Computed values

DFT-r2SCAN gives the (1-11) face of MnGa7Si8O28 in P1 a surface energy of 1.04 J/m2.
DFT-r2SCAN gives the (100) face of BiGaAl2O6 in C2/c (top layer AlO2, then O) a surface energy of 0.61 J/m2.
DFT-r2SCAN gives the (40-1) face of Y4Pd2InGe4 in C2/m a surface energy of 1.26 J/m2.
DFT-r2SCAN gives the (311) face of Y2CuO4 in Cmce (top layer a half layer of O, then 2 O and O) a surface energy of 1.11 J/m2.
DFT-r2SCAN predicts that the (210) face of YAs in F-43m (remark: perhaps lowered by a distortion) has a surface energy of 0.99 J/m2.
DFT-PBEsol predicts that the (100) face of SrAg4Ge2 in Cmmm (4.4 Å thin film) has a surface energy of 0.98 J/m2.
rev-vdW-DF2 gives the (001) surface of Au2CuSn4 in C2/m (17.6 Å film) (remark: doubtful: it includes the strain energy of another functional's geometry) a surface energy of 0.62 J/m2.
r2SCAN+rVV10 predicts that the (010) face of wurtz-stannite AgCd2GaS4 has a surface energy of 0.52 J/m2.
DFT-r2SCAN gives the (112) surface of Ti6CrCo5 in Cmmm a surface energy of 2.52 J/m2.
DFT-r2SCAN predicts that the (113) surface of TaWMo in Fmm2 has a surface energy of 3.11 J/m2.
DFT-PBEsol predicts that the (110) face of BaTaO3 in Pm-3m has a surface energy of 1.46 J/m2.
DFT-r2SCAN gives the (10-10) surface of gamma-MnS in P63mc (ending in MnS over MnS) a surface energy of 0.59 J/m2.
DFT-r2SCAN gives the (101) face of AgRuO4 in I41/a (top layer Ag, then O) a surface energy of 0.36 J/m2.
r2SCAN+rVV10 predicts that the (10-10) face of CdSe in P63mc (top layer CdSe, then Cd2Se2) has a surface energy of 0.53 J/m2.
DFT-r2SCAN predicts that the (111) face of Co7Pt in Fm-3m has a surface energy of 2.12 J/m2.
DFT-r2SCAN gives the (010) face of Ni3IrAs3Se5 in P1 a surface energy of 0.60 J/m2.
DFT-r2SCAN predicts that the (100) surface of C15 ScAl2 in Fd-3m has a surface energy of 1.54 J/m2.
DFT-r2SCAN predicts that the (100) face of Mn3NiN antiperovskite has a surface energy of 1.49 J/m2.
DFT-HSE06 gives the (100) surface of TaV4Ga3 in Immm (8.5 Å film) (remark: doubtful: it includes the strain energy of another functional's geometry) a surface energy of 2.24 J/m2.
r2SCAN+rVV10 predicts that the (401) face of V2Ga5 in P4/mbm has a surface energy of 1.83 J/m2.
r2SCAN+rVV10 predicts that the (31-2) face of GeI2Cl2 in C2/c has a surface energy of 0.11 J/m2.
DFT-r2SCAN predicts that the (010) face of Ca2HfO4 in Pbca has a surface energy of 1.20 J/m2.
DFT-r2SCAN predicts that the (010) face of BaCu2SnS4 in I222 has a surface energy of 0.27 J/m2.
r2SCAN+rVV10 gives the (021) surface of Hg2PoSe in Pmmn (remark: perhaps lowered by a distortion) a surface energy of 0.06 J/m2.
DFT-r2SCAN gives the (10-11) face of SrAg5 in P6/mmm (top layer a half layer of Ag, then Ag and SrAg2) a surface energy of 0.89 J/m2.
DFT-r2SCAN gives the (110) face of SrPtSi in P213 (top layer Sr, then SrPtSi) a surface energy of 1.10 J/m2.
LDA+SOC predicts that the (100) face of CaGa3Al in I4mm (8.6 Å thin film) (remark: doubtful: it includes the strain energy of another functional's geometry) has a surface energy of 0.89 J/m2.
DFT-r2SCAN gives the (0001) face of SrMg2 Laves phase (top layer a half layer of Mg, then Sr) a surface energy of 0.69 J/m2.
r2SCAN+rVV10 gives the (102) surface of SiBr2Cl2 in P21/c a surface energy of 0.09 J/m2.
DFT-r2SCAN predicts that the (210) surface of HfRuB2 in Pnma has a surface energy of 2.74 J/m2.
DFT-r2SCAN gives the (001) face of NiCu3Be4 in I4/mmm (spin polarization neglected) a surface energy of 1.93 J/m2.
DFT-r2SCAN predicts that the (001) face of Mg4SiS6 in Cc has a surface energy of 0.58 J/m2.